DFT results

formula	space group	functional	remark	result
Al4C2SeS	I-4, no. 82	DFT (r2SCAN)	-	unit cell volume (16 atoms) 253.3 Å³
AgLiS	Cmme, no. 67	BLYP+D3(BJ)	-	unit cell volume 215.0 Å³; number of formula units Z 4
YSc4Al2InN8	Pm	SevenNet-l3i5 (machine-learned potential)	-	unit cell volume (16 atoms) 183.7 Å³
CsAs4N3O6	P6/mmm	hybrid DFT (HSE06)	-	unit cell volume (Z = 1) 253.3 Å³
Co5Si	P-62m, no. 189	PET-OMat-S (machine-learned potential)	-	unit cell volume 64.43 Å³; number of formula units Z 1
Tc2CaSi2	I4/mmm, no. 139	DFT (r2SCAN)	-	unit cell volume 173.8 Å³; number of formula units Z 2
CaCs2ClI3	Immm, no. 71	DFT (r2SCAN)	-	unit cell volume (Z = 2) 653.4 Å³
ZnPd3Ti2	P4mm, no. 99	DFT (r2SCAN)	-	unit cell volume (6 atoms) 90.42 Å³
PbHg2MgS4	I-4	DFT (r2SCAN)	-	unit cell volume 435.3 Å³; number of formula units Z 2; volume per atom 27.20 Å³
SnZr5N6	C2/m, no. 12	PET-OMat-S (machine-learned potential)	-	unit cell volume 307.4 Å³; number of formula units Z 2
Bi2SmCa	R-3m, no. 166	DFT (PBEsol)	-	unit cell volume (hexagonal axes) 389.4 Å³; number of atoms in the cell 12
TiO2	P3121, no. 152	PET-OMAD-S (machine-learned potential)	doubtful	unit cell volume (9 atoms) 176.4 Å³
Hf5Al2N3	R-3m, no. 166	DFT (r2SCAN)	-	unit cell volume (hexagonal axes, Z = 3) 443.7 Å³
alpha-GeTe	R3m, no. 160	CHGNet 0.3.0 (machine-learned potential)	-	unit cell volume (hexagonal axes, Z = 3) 162.9 Å³
CdGeO3	C2/c, no. 15	hybrid DFT (HSE06)	-	unit cell volume (40 atoms) 528.0 Å³
rhombohedral perovskite AlLaO3	-	r2SCAN+D3(BJ)-ATM	-	unit cell volume (hexagonal axes) 325.0 Å³; number of formula units Z 6; volume per atom 10.83 Å³
Co2CrNb	F-43m, no. 216	DFT (r2SCAN)	-	unit cell volume (16 atoms) 208.8 Å³
ZrAl3-type Pd3In	I4/mmm	DFT (r2SCAN)	-	unit cell volume 255.5 Å³; number of formula units Z 4; volume per atom 15.97 Å³
USnO	P4/nmm	DFT (r2SCAN)	-	unit cell volume (6 atoms) 125.8 Å³
Zn3MgCd4Se3Te5	Pm, no. 6	PET-OMat-S (machine-learned potential)	-	unit cell volume 494.6 Å³; number of atoms in the cell 16; volume per atom 30.92 Å³
NiCe2CsS5	Immm, no. 71	DFT (r2SCAN)	-	unit cell volume 437.8 Å³; number of atoms in the cell 18; volume per atom 24.32 Å³
AgAuPdSn	Pmn21	AM05	-	unit cell volume 139.4 Å³; number of atoms in the cell 8
TaMg5O6	C2/m, no. 12	DFT-LDA	doubtful: a missing or small moment may come from starting with too little spin, or none	unit cell volume (Z = 2) 230.6 Å³; volume per atom 9.610 Å³
Cu2AgAl	P-3m1, no. 164	WC	-	unit cell volume 54.93 Å³; number of formula units Z 1; volume per atom 13.73 Å³
In2Au3Sb	C2/m, no. 12	MACE-MPA-0 (machine-learned potential)	-	unit cell volume 269.3 Å³; number of atoms in the cell 12; volume per atom 22.44 Å³
GaIn2Ir3Fe3Ti3	Imm2, no. 44	DFT (PBEsol)	-	unit cell volume 336.3 Å³; number of atoms in the cell 24
LiAgAl2	Fm-3m	DFT (r2SCAN)	-	unit cell volume (16 atoms) 247.7 Å³
hcp Ir	P63/mmc	GFN1-xTB (tight binding)	-	unit cell volume (2 atoms) 30.86 Å³
Ba4Ca8H21F3	P-62m	DFT (r2SCAN)	-	unit cell volume 514.4 Å³; number of formula units Z 1; volume per atom 14.29 Å³
LiGeAs	R3m	DFT (r2SCAN)	-	unit cell volume (hexagonal axes) 183.6 Å³; number of formula units Z 3; volume per atom 20.40 Å³
B3AlP3As	Amm2, no. 38	GFN1-xTB (tight binding)	-	unit cell volume 233.8 Å³; number of atoms in the cell 16
GaRbO2	Fd-3m, no. 227	DFT (PBEsol)	-	unit cell volume (Z = 8) 584.4 Å³; volume per atom 18.26 Å³